crystal & space group & case & method & remark & γ$_{surf}$ [J/m^2] & measured \\
\hline
F$_3$Ni & R$\bar{3}$, #148 & (0001) surface, top layer a half layer of Ni, then 3 F & r2SCAN+U & The electron affinity lies outside the usual range, so it may be wrong & 0.71 & - \\
Mn$_3$O$_9$Tc$_2$Ti & Cc, #9 & (1 1 $\bar{2}$) surface & r2SCAN+U & - & 1.33 & - \\
La$_2$Sb & P4/nmm, #129 & (1 0 1) surface, 12.3 Å film & DFT-LDA & doubtful: it includes the strain energy of another functional's geometry & 1.06 & - \\
SrF2 & Amm2 & (111) surface & r²SCAN & perhaps lowered by a distortion & 0.70 & SrF2 (Fm-3m): surface energy 0.43 J/m² (single crystal, (111) face, cleavage) \\
Heusler Co$_2$FeGa & - & (1 1 0) surface, top layer Co$_2$FeGa, then Co$_2$FeGa & r²SCAN & - & 2.23 & - \\
C$_3$Cr$_2$N$_6$ & R$\bar{3}$c, #167 & (11$\bar{2}$0) surface & r²SCAN & - & 0.85 & - \\
MgTiZn$_2$ & P4/mmm, #123 & (0 0 1) surface, top layer a half layer of MgTi, then 2 Zn & r²SCAN & - & 1.56 & - \\
Ti8TaW11N20 & P4mm & (001) surface & r²SCAN & - & 1.25 & - \\